Calculated properties

AlCr₃S₆ in Pna2₁ by r²SCAN => unit-cell volume (Z = 4) 719.2 Å³
SnSi₃C in Imm2 by PET-MAD-S 1.6 (machine-learned potential) => volume of the conventional unit cell 365.1 Å³, number of atoms in the cell 20
NaNi₂TeO₆ in C2 by r2SCAN+U => conventional cell volume 259.0 Å³, number of formula units Z 2
Hf₃(BO₃)₄ in I432 by r²SCAN => volume of the unit cell (38 atoms) 417.6 Å³
Mg₃W₂Al₁₈ in Fd-3m by r²SCAN => cell volume 3097 Å³, number of atoms in the cell 184
Li₂HgI₄ in P-42m by PBEsol => cell volume V (Z = 1) 249.4 Å³, volume per atom 35.63 Å³
cubic lithium sulfide by PBE => cell volume V 185.7 Å³, number of formula units Z 4
YNiB₂ in Amm2 by r²SCAN => unit cell volume (8 atoms) 109.1 Å³
ordered Ge₀.₅Si₀.₅C in R3m by PBE+D3(BJ) => unit cell volume (hexagonal axes) 180.4 Å³, number of atoms in the cell 12
Hf2SSe2Te in P3m1 by LDA => unit cell volume (6 atoms) 141.6 Å³
Na₈MnO in P-3m1 by r²SCAN => unit cell volume 611.0 Å³, number of formula units Z 2
K2InGaS4 in C2/c by r²SCAN => volume of the conventional unit cell 1706 Å³, number of formula units Z 8
Nb2SeS2 in P-1 by r2SCAN+rVV10 => volume of the conventional unit cell (Z = 2) 194.3 Å³, volume per atom 19.43 Å³
Na₄WO₅ in P-1 by r²SCAN => cell volume (Z = 2) 237.4 Å³
AlGaH₆ in Imma by AM05 => unit-cell volume 393.3 Å³, number of formula units Z 4
Pb₂NiMoO₆ in Fm-3m by r2SCAN+rVV10 => volume of the unit cell 490.4 Å³, number of atoms in the cell 40
In3Ga4PAs6 in Cm by r²SCAN => unit-cell volume (Z = 2) 690.7 Å³, volume per atom 24.67 Å³
LaAg₂BiO₂Se₂ in P4mm by vdW-DF2 => cell volume V (8 atoms) 178.7 Å³
Zr4Rh4As3P in P-43m by PBEsol => volume of the unit cell 216.4 Å³, number of formula units Z 1, volume per atom 18.03 Å³
HfS in F-43m by r2SCAN+rVV10 => volume of the conventional unit cell 179.0 Å³, number of atoms in the cell 8, volume per atom 22.37 Å³
NbGeAs in P4/nmm by PET-OMat-S (machine-learned potential) => unit-cell volume (6 atoms) 103.8 Å³
Au2(SO3)Se3 in Pmma by r2SCAN+rVV10 => cell volume V (18 atoms) 405.5 Å³, volume per atom 22.53 Å³
LaPd₂In in P6₃/mmc by PET-OMat-S (machine-learned potential) => unit cell volume 179.3 Å³, number of formula units Z 2
PdNiSe4 in P2/m by PET-OMat-S (machine-learned potential) => volume of the unit cell 117.2 Å³, number of atoms in the cell 6
CsNa₂Sb in R-3m by PBEsol => unit cell volume (hexagonal axes, Z = 3) 447.4 Å³
In2Ga3As5 in Imm2 by MACE-MPA-0 (machine-learned potential) => unit cell volume (20 atoms) 522.1 Å³, volume per atom 26.11 Å³
Zr₃P₄ in I-43d by SCAN => unit-cell volume (Z = 4) 488.2 Å³
rock salt barium sulfide by vdW-DF3-opt2 => unit-cell volume 257.5 Å³, number of atoms in the cell 8
Au₆SbAsS₆ in R3 by PBEsol => unit-cell volume (hexagonal axes, Z = 3) 878.5 Å³
ordered PbS₀.₂₅Se₀.₇₅ in P-6m2 by SCAN => volume of the unit cell 277.3 Å³, number of atoms in the cell 8
SrPbTi2O6 in Fm-3m by SevenNet-l3i5 (machine-learned potential) => conventional cell volume 495.2 Å³, number of formula units Z 4
CaLa₂Te₃ in P-3m1 by r²SCAN => unit-cell volume (6 atoms) 202.3 Å³